Computed values

Crystal, Symmetry, Functional, Result
YTh2B6C3, P6/mmm, DFT (r2SCAN), unscreened free-carrier plasma energy ħω_p 4.50 eV; energy of the lowest plasmon mode 17.19 eV; solar absorptance αs (opaque) 50 %; visible transmittance T_vis at a film thickness of 10 nm 36 %; width of the energy range where the principal components of Re ε differ in sign 0.00 eV; mean imaginary dielectric constant ε₂ due to interband transitions at wavelengths of 800 to 2500 nm 18
Rh12Ir3Pt, No. 123, DFT (r2SCAN), unscreened free-carrier plasma energy ħω_p 7.69 eV; lowest unscreened intraband plasma energy over electric-field directions 7.11 eV; energy of the lowest plasmon mode 9.06 eV; Q_LSP (−ε′/ε″) at 633 nm 1.0; solar absorptance αs (opaque) 17 %; visible transmittance T_vis at a film thickness of 10 nm 10 %
ScCu4Sn, No. 216, DFT (r2SCAN), unscreened free-carrier plasma energy ħω_p 4.02 eV; energy of the lowest plasmon mode 14.08 eV; Q_LSP (−ε′/ε″) at 633 nm 0.68; solar absorptance αs (opaque) 36 %; visible transmittance T_vis at a film thickness of 10 nm 17 %; mean imaginary dielectric constant ε₂ due to interband transitions at wavelengths of 800 to 2500 nm 28
ZrAgB, R3m, DFT (r2SCAN), unscreened free-carrier plasma energy ħω_p 2.38 eV; lowest unscreened intraband plasma energy over electric-field directions 1.47 eV; energy of the lowest plasmon mode 15.64 eV; Q_LSP (−ε′/ε″) at 633 nm 0.43; solar absorptance αs (opaque) 39 %; visible transmittance T_vis at a film thickness of 10 nm 30 %